Calculated properties

Task: estimate the r2SCAN+D4 result for cubic AlZnMgBa (F-43m, no. 216) (at 1.5 GPa).
Answer: atomic volume 25 Å^3/atom